Simulation summary

formula, space group, theory, mobility of holes at 300 K by AMSET [cm²/(V s)], Seebeck coefficient with 10¹⁹ holes per cm³ at 300 K by AMSET [μV/K], conductivity with 10¹⁹ holes per cm³ at 300 K by AMSET [S/cm], mobility of holes at 300 K by AMSET along the second-best axis [cm²/(V s)], mobility with 10¹⁹ holes per cm³ at 300 K by AMSET [cm²/(V s)], share of polar phonons in the pure crystal's scattering of holes at 300 K [%]
Be4WO7, "F-43m, No. 216", "AMSET (r²SCAN's bands fitted to HSE06's, with spin-orbit coupling)", 14, 490, 17, 14, 10, 92